Computed values

r2SCAN run on F-terminated diamond(111)/dihafnium silicide interface finished: interfacial energy per unit area (γ_int) = -3.29 J/m2
r²SCAN+rVV10 run on rhombohedral Mg₃SnCl₈ (magnesium tin chloride) (space group R3̄m) finished: formation energy per atom = -1.92 eV per atom
HSE06 run on monoclinic Cu₃Mg₃As₄O₁₆ (space group P2₁/c) finished: theoretical electronic band gap = 3.68 eV
rev-vdW-DF2 run on PtSn2Nb2S10 (space group P-3m1) finished: theoretical electronic band gap = 0.00 eV
r²SCAN+rVV10 with HSE06 band edges run on monoclinic GeSiSe₃ (space group C2/m), Se vacancy (VSe), 4i site at (0.31, 0, 0.12), under the growth conditions most favorable for the defect (remark: further charges may be stable; From another starting structure this defect rearranged the whole cell, so a lower form exists, its energies are upper limits, and its levels may be wrong) finished: formation energy for EF in the middle of the band gap = 0.69 eV
r²SCAN+rVV10 run on non-crystalline Si₂₆.₇Sr₈.₆Al₅.₈O₃₅.₃N₂₃.₆ (remark: a learned potential made the glass) finished: specific heat capacity in the harmonic approximation at 100 K = 0.218 J/g·K, specific heat capacity in the harmonic approximation at 150 K = 0.342 J/g·K, specific heat capacity in the harmonic approximation at 200 K = 0.447 J/g·K, specific heat capacity in the harmonic approximation at 250 K = 0.536 J/g·K, specific heat capacity in the harmonic approximation at 300 K = 0.610 J/g·K, specific heat capacity in the harmonic approximation at 400 K = 0.718 J/g·K
r²SCAN+rVV10 run on LaGa₂(101̄2) [P6/mmm]/barium peroxide (001) [I4/mmm] (remark: this method failed a lab check: work of separation) finished: work per unit area to separate the interface into two free surfaces = 3.73 J/m2
PBEsol run on CsRbPb2I6 (space group Pmn21) finished: orientationally averaged effective hole mass (harmonic average) = 0.758 mₑ, Voigt–Reuss–Hill shear modulus = 6.34 GPa, Young's modulus E in the Hill approximation = 16.44 GPa, ν_VRH = 0.296, isotropic aggregate VP = 2.012 km/s
HSE06 run on orthorhombic TiTcO₄ (titanium technetium oxide) (space group Cmmm) finished: theoretical electronic band gap = 1.93 eV
r²SCAN+rVV10 run on Nb₃Te₄(101̄0) [P6₃/m]/magnesium silicon nitride (010) [Pna2₁] (remark: this method failed a lab check: work of separation) finished: work per unit area to separate the interface into two free surfaces = 1.06 J/m2
r2SCAN run on Ruddlesden-Popper Al₂La₂SrO₇ (space group I4/mmm) finished: mean Sr Bader volume = 14.8 Å^3, mean La Bader volume = 17.3 Å^3, mean Al Bader volume = 3.2 Å^3, mean O Bader volume = 12.7 Å^3
r²SCAN with HSE06 band edges run on tetragonal ordered Mg₀.₅Hg₀.₂₅Zn₀.₂₅S (space group I4̄2m), F substituting for S (FS) finished: number of unpaired electrons (q = +1) = 0.00, number of unpaired electrons (q = 0) = 1, number of unpaired electrons (q = -1) = 0.00
r2SCAN run on hexagonal Mg₂PtSi (magnesium platinum silicide) (space group P6₃/mmc) finished: energy below which phonons contribute half of the electrical resistivity at 77 K = 12 meV
r²SCAN with HSE06 band edges run on monoclinic ZrSi₂O₆ (space group C2/c), Zr-on-Si antisite (ZrSi) finished: number of unpaired electrons (q = +3) = 1, number of unpaired electrons (q = +2) = 0.00, number of unpaired electrons (q = +1) = 1, number of unpaired electrons (q = 0) = 0.00, number of unpaired electrons (q = -1) = 1
HSE06 run on monoclinic NaCu₂(SO₄)₂(OH)·H₂O (space group Cm) finished: largest magnitude of the magnetisation integrated over one Cu-centred atomic sphere = 0.78 μB
PBEsol run on trigonal Hf₂NbC₃ (hafnium niobium carbide) (space group P3̄m1), uniaxial ε_[0001] = +1.6%, ε⊥ = 0 finished: lowest ω_opt(Γ) (< 0 if imaginary) = 115.6 cm-1